formula	symmetry	method	result
ordered Na0.5Li0.5Ta0.5Nb0.5O3	R3	SevenNet-0 (machine-learned potential)	volume of the unit cell (hexagonal axes, 30 atoms) 355.3 Å³
BaSrO2	P4/mmm	DFT (r2SCAN)	unit cell volume 77.51 Å³; number of atoms in the cell 4; volume per atom 19.38 Å³
rock-salt YS	-	revTPSS	cell volume V (8 atoms) 167.4 Å³
TiGeO4	P-421m	DFT-PBEsol	cell volume V (12 atoms) 119.0 Å³
Sr3Ac2UP6	C2/m	r²SCAN+rVV10	unit cell volume (Z = 2) 679.7 Å³
4H diamond (C)	P63/mmc	DFT-PBEsol	cell volume V (8 atoms) 44.97 Å³; volume per atom 5.622 Å³
MnGaS2I	P2/m	PET-OMat-S (machine-learned potential)	volume of the conventional unit cell 126.2 Å³; number of atoms in the cell 5; volume per atom 25.24 Å³
Zr2MnH6	I4/mmm	DFT (r2SCAN)	volume of the conventional unit cell 153.9 Å³; number of formula units Z 2